Calculated properties

compound	space group	method	result
AgGa2AsS2	P-4m2	HSE06 with spin-orbit coupling	Eg (HSE06+SOC) 1.24 eV; HSE06 spin splitting at the valence band maximum 0.000 meV; linear spin-splitting coefficient at the valence band maximum (HSE06) 0.03 eV Å; Rashba contribution to the spin texture at the valence band edge (HSE06) 0.00 %; spin splitting at the bottom of the conduction band with the HSE06 hybrid functional 0.000 meV; linear spin-splitting coefficient at the conduction band minimum (HSE06) 0.09 eV Å
BiSbC₃H₆Te₂Cl₂	Pm	HSE06 with spin-orbit coupling	Eg (HSE06+SOC) 0.82 eV; HSE06 spin splitting at the valence band maximum 0.000 meV; linear spin-splitting coefficient at the valence band maximum (HSE06) 0.05 eV Å; Rashba contribution to the spin texture at the valence band edge (HSE06) 49 %; uniaxial share of the spin texture around the valence band maximum, calculated with HSE06 98 %; HSE06 overall share of valence-band-edge spins along a single axis 98 %